Compound, Space group, Case, Method, Remark, Surface energy [J/m2]
Li2Se2Sr, "P-3m1, no. 164", "(11-20)-oriented surface, 6.4 Å thin film", TPSS, doubtful: it includes the strain energy of another functional's geometry, 0.6
Cs3I6Lu, "C2, no. 5", (22-1)-oriented surface, r2SCAN+rVV10, -, 0.2
ScTc4Ti2, "R-3m, no. 166", (10-10)-oriented surface, DFT (r2SCAN), -, 2.8
AuCaSb, "P6_3/mmc, no. 194", "(10-12)-oriented surface, AuSb termination above 2 Ca", DFT (r2SCAN), -, 0.6
Sb, "Imma, no. 74", (112)-oriented surface, r2SCAN+D4, -, 0.4
Mg2O7Ta2, "P-1, no. 2", "(010)-oriented surface, 10.3 Å thin film", DFT-PBEsol, -, 0.9
Bi3Br2NaO4, "Amm2, no. 38", (113)-oriented surface, DFT (r2SCAN), -, 0.5
ordered AgCoTe2.5Se0.5, "Pmmn, no. 59", (001)-oriented surface, DFT (r2SCAN), -, 0.4
Fe3GaSn2, "P6/mmm, no. 191", (20-21)-oriented surface, DFT (r2SCAN), -, 1.3
SSn, "I4/m, no. 87", "(110)-oriented surface, 11.8 Å thin film", MS-PBEl, doubtful: it includes the strain energy of another functional's geometry, 0.0
Ac2O2Se, "I4/mmm, no. 139", (105)-oriented surface, r2SCAN+rVV10, -, 0.9
Ba2Sn3O8, C2/m, (31-1) surface, DFT (r2SCAN), -, 0.7
AsSbSe3, "R3m, no. 160", (0001)-oriented surface, r2SCAN+rVV10, -, 0.2
orthorhombic BMn2, -, (100)-oriented surface, DFT (r2SCAN), -, 2.6
MgNiO3, "R-3, no. 148", "(0001)-oriented surface, 4.5 Å thin film", rVV10, doubtful: it includes the strain energy of another functional's geometry, 1.3
Al2SSi, "I-42d, no. 122", "(110)-oriented surface, 11.7 Å thin film", r2SCAN+D4, -, 0.9
AgIn2Ni, "Imm2, no. 44", "(100)-oriented surface, 8.8 Å thin film", DFT (LDA), doubtful: it includes the strain energy of another functional's geometry, 1.0
Bi2Po2Te, "Pnma, no. 62", (101)-oriented surface, r2SCAN+rVV10, -, 0.3
wurtzite MgSe, "P6_3mc, no. 186", "(11-20)-oriented surface, MgSe termination above MgSe", r2SCAN+rVV10, -, 0.6
Ir3Si2, P-3m1, "(0001) surface, ending in Ir over Si", DFT (r2SCAN), -, 2.4
BrI2OW, "C2/m, no. 12", (20-1)-oriented surface, DFT (r2SCAN), -, 0.0
Sc2Mn2GeSiC, Cm, "(010) surface, ending in Sc2Mn2GeSiC over Sc2Mn2GeSiC", DFT (r2SCAN), -, 1.9
Li3O4Sb, "P2/c, no. 13", (100)-oriented surface, r2SCAN+rVV10, -, 1.0
LaN2Ti, "P4/nmm, no. 129", (001)-oriented surface, DFT (r2SCAN), -, 1.4
BH6Li2N, "R-3, no. 148", "(02-21)-oriented surface, H termination above 2 H", DFT (r2SCAN), -, 0.2
Na14LiBa14N6, Fm-3m, "(110) surface, ending in 2 Ba over half a plane of Na and 2 Ba", DFT (r2SCAN), -, 0.2
h-BN-type OZn, "P6_3/mmc, no. 194", (0001)-oriented surface, DFT (r2SCAN), -, 0.6
TiNb2, P21/m, (201) surface, r2SCAN+rVV10, -, 2.7
ordered Hf0.5Ti0.5NiSi, "R3m, no. 160", "(11-20)-oriented surface, 7.9 Å thin film", hybrid DFT (HSE06), doubtful: it includes the strain energy of another functional's geometry, 2.6